Calculated properties

RhNiAg4 intermetallic [Pmmm] by PBEsol+DMFT -> electronic specific-heat coefficient γ 21.618 mJ/(mol K²)
FeIr3 intermetallic [P2/m] by PBEsol+DMFT -> electronic specific-heat coefficient γ 24.640 mJ/(mol K²)